Computed values

Compound & Space group & Case & Method & Result \\
\hline
monoclinic Ca$_{3}$Sc$_{2}$Bi$_{4}$ & C2/m & - & HSE06 hybrid DFT & calculated band gap with SOC 0.00 eV \\
La2Ir3PtSn4 & P-4m2 & - & r2SCAN meta-GGA & calculated band gap with SOC 0.00 eV \\
orthorhombic AgAu$_{5}$Al$_{2}$ & Immm & - & r2SCAN meta-GGA & calculated band gap with SOC 0.00 eV \\
Ca$_{2}$GaAlO$_{5}$ & Ima2 & random alloy & HSE06 hybrid DFT & calculated band gap with SOC 4.66 eV; calculated bowing constant of the band gap 0.00 eV \\
orthorhombic YMgSn$_{3}$ & Pbcm & - & r2SCAN meta-GGA & calculated band gap with SOC 0.00 eV \\
orthorhombic Sc$_{5}$Pt$_{2}$ & Ibam & - & r2SCAN meta-GGA & calculated band gap with SOC 0.00 eV \\
monoclinic ZnNi$_{2}$Te$_{3}$ & P2$_{1}$/m & - & r2SCAN+rVV10 & calculated band gap with SOC 0.00 eV \\
tetragonal Mg$_{4}$MnPt$_{15}$ & P4/mmm & - & r2SCAN meta-GGA & calculated band gap with SOC 0.00 eV \\